Computed values

Mg₄HfPt₅ [P4/mmm, #123] by DFT-r2SCAN => electronic DOS at the Fermi energy 0.39 per eV per atom